Calculated properties

formula  symmetry  method  result
Zr2Fe8SiGe3  Amm2, orthorhombic  MACE-MPA-0 (machine-learned potential)  cell volume 375.6 Å³; number of formula units Z 2
CaHP  Pnma, orthorhombic  DFT (r2SCAN)  unit cell volume 213.0 Å³; number of atoms in the cell 12
C49 HfSi2  Cmcm  rev-vdW-DF2  cell volume V (12 atoms) 196.0 Å³
BeGa4As4Te  R3m, rhombohedral  DFT (r2SCAN)  cell volume V (hexagonal axes) 681.9 Å³; number of formula units Z 3